* Ba4As2O [#107], (100) surface, 12.6 Å thick: PBEsol computed bandgap energy 0.00 eV
* Au5Si [#189]: LDA computed bandgap energy 0.00 eV
* AgCu2PdCl8 [P2/m]: r2SCAN+rVV10 computed bandgap energy 0.00 eV
* Co2VTe6 [#12]: HSE06 computed bandgap energy 0.00 eV
* aluminum orthoarsenate [#152], (0001) biaxial strain, ε = -0.75%: DD-RSH-CAM computed bandgap energy 9.41 eV
* Ru2Ga13 [#2]: r2SCAN computed bandgap energy 0.00 eV
* Sr3Ca3GeO8 [#12], (001) biaxial strain, ε = -1.5%: HSE06 computed bandgap energy 3.57 eV
* YPd14Sb [#123]: HSE06 computed bandgap energy 0.00 eV
* NiCuAl2 [#160], (11-20) surface, 4.1 Å thick: LDA computed bandgap energy 0.00 eV
* Ba2PdO3 [Immm]: HSE06 computed bandgap energy 1.68 eV
* ScGaAl3N5 [Imm2]: HSE06 computed bandgap energy 3.76 eV
* Mg2AuRh [#225], at the lattice parameters of Mg2AuAg: r2SCAN-L computed bandgap energy 0.00 eV